Crystal & Symmetry & System & Method & Mean nearest-neighbour (NN) distance of aluminum for a coordination number of 13 [Å] \\
\hline
Co$_{4}$Pt$_{2}$Al$_{3}$Ga$_{3}$ & Pmmm & (2,2) superlattice & r²SCAN & 2.649 \\